Simulation summary

Calculations on As on Al's site in In2AlAs3 in I-4m2 (in the growth that favours it most) with r2SCAN+rVV10 with HSE06 band edges yield an energy of formation for net charge +2 with the electron chemical potential at the VBM of 0.60 eV, an energy of formation for net charge +1 with the electron chemical potential at the VBM of 0.70 eV, an energy of formation for net charge 0 with the electron chemical potential at the VBM of 1.22 eV and an energy of formation for net charge -1 with the electron chemical potential at the VBM of 2.80 eV.
With r2SCAN with HSE06 band edges, we obtain for the Vac_Hf defect in orthorhombic perovskite CaHfS3 (in the growth limit that most favours this defect) (remark: further charges may be stable) an energy of formation for net charge +4 with the electron chemical potential at the VBM of 1.04 eV, an energy of formation for net charge +3 with the electron chemical potential at the VBM of 1.34 eV, an energy of formation for net charge +2 with the electron chemical potential at the VBM of 1.47 eV, an energy of formation for net charge +1 with the electron chemical potential at the VBM of 2.36 eV, an energy of formation for net charge 0 with the electron chemical potential at the VBM of 2.51 eV and an energy of formation for net charge -1 with the electron chemical potential at the VBM of 4.20 eV.